First-principles data

r²SCAN gives tetragonal Nb2WRh9 [P4/mmm] a wavelength (dip in reflectance) of 620 nm and a reflectance (dip in reflectance) of 63 %.